Calculated properties

## tetragonal BaMgCu (space group P4/nmm, no. 129), -1% isotropic strain within the (001) plane
LDA results
electronic DOS in a window of about ±0.2 eV centered on the Fermi energy: 0.718 states/eV per atom

## Tl electrode on a-HfSiO4
r2SCAN results
remark: a learned potential made the glass
vacuum work function of the electrode cleaved from the insulator: 3.49 eV
unrelaxed interfacial separation energy per unit area: 0.185 J m⁻²

## monoclinic C6H12Cl2CuN4O4 (space group P21/c, no. 14)
r2SCAN+rVV10 results
total magnetic moment per atom: 0.03 μB/atom

## Y2Pt3CuAl2 (space group P3m1)
PBEsol results
softest optical mode frequency at q = 0 (negative if unstable): 69.29 cm^-1
ab-plane electron-phonon resistivity at 300 K: 17.21 micro-ohm cm
phonon-limited electrical resistivity ρ_c at 300 K: 43.05 micro-ohm cm
electron-phonon mass enhancement parameter λ: 0.379
300 K electron mean free path: 7.210 nm

## orthorhombic Cu5Si (space group Cmmm, no. 65)
r2SCAN results
interband imaginary permittivity ε″ at 3 eV: 9.8
interband imaginary permittivity ε″ at 5 eV: 7.1

## Hf3C (space group Immm)
rev-vdW-DF2 results
theoretical density: 12.60 g cm⁻³
energy relative to the most stable decomposition products: 108 meV per atom
total density of states (TDOS) at E_F: 0.85 per eV per atom

## monoclinic ordered MoSi0.5Ge1.5 (space group Cm, no. 8)
PBEsol results
remark: without LO-TO splitting
highest Γ-point phonon frequency: 348 cm^-1

## cubic Be3ZnSe4 (space group P-43m, no. 215), external pressure of 12 GPa
r2SCAN results
mean atomic volume: 16.4 Å³ per atom

## orthorhombic Ba2La2Mn4O11 (space group Cmmm, no. 65), T = 600 K
r2SCAN+U results
wavenumber below which modes carry 50% of the heat in a polycrystal with 100 nm grains: 66 cm^-1
wavenumber below which modes carry 90% of the heat in a polycrystal with 100 nm grains: 361 cm^-1

## rhombohedral PbSnSSe (space group R3m, no. 160)
HSE06 results
computed energy gap: 0.27 eV

## orthorhombic TiFeAl (space group Cmcm, no. 63)
r2SCAN results
absorption cross section per particle volume (C_abs/V) for a small sphere immersed in water, 400 to 700 nm: 13 μm²/μm³
absorption cross section per particle volume (C_abs/V) for a small sphere immersed in water, 700 to 1350 nm: 5.3 μm²/μm³

## ZrScC4 (space group P6/mmm)
WC results
remark: doubtful: it includes the strain energy of another functional's geometry
E_f: 0.49 eV/atom